DFT results

According to r²SCAN+D3(BJ), laitakarite (Bi4Se3) in R-3m (+1% isotropic strain within the (0001) plane) has an out-of-plane strain normal to (0001) of -1.367 %.

According to r²SCAN, MoSi4C5 in R3m (-1% isotropic strain within the (0001) plane) has an out-of-plane strain normal to (0001) of 0.296 %.

According to r²SCAN, intermetallic VMnCo4Ga2 in R-3m (+1.5% isotropic strain within the (0001) plane) has an out-of-plane strain normal to (0001) of -0.789 %.

At the r²SCAN level, lanthanum bismuth aluminum oxide (LaBiAl2O6) in R3 (+1% isotropic strain within the (0001) plane) shows an out-of-plane strain normal to (0001) of -0.416 %.

According to r²SCAN, calcium magnesium rhodium oxide (Ca2MgRhO6) in R-3 (-1.2% isotropic strain within the (0001) plane) (remark: not the ground state) has an out-of-plane strain normal to (0001) of 1.001 %.

At the r²SCAN level, GaB4P5 in R3m (-1% isotropic strain within the (0001) plane) shows an out-of-plane strain normal to (0001) of 0.324 %.

According to HSE, CdAlSbSe in R3m (-3% isotropic strain within the (0001) plane) has an out-of-plane strain normal to (0001) of 1.929 %.

According to r²SCAN, indium gallium nitride (InGa2N3) in P3m1 (+1.2% isotropic strain within the (0001) plane) has an out-of-plane strain normal to (0001) of -0.601 %.